- CoCl3 [R-3]: HSE06+BSE energy of the lowest bright exciton 2.792 eV
- C10H10O4S2 [P-1], at 8 GPa: HSE06+BSE (remark: doubtful: the result may have an error that comes from the set-up or the analysis) energy of the lowest bright exciton 3.105 eV
- Ni1 O6 Se1 Sr1 [P312]: HSE06+BSE energy of the lowest bright exciton 2.228 eV
- NiCdF6 [R-3], -1% uniaxial strain along [0001]: HSE06+BSE energy of the lowest bright exciton 3.000 eV
- F6 Ni1 Sr1 [R-3m], at 4 GPa: HSE06+BSE energy of the lowest bright exciton 2.901 eV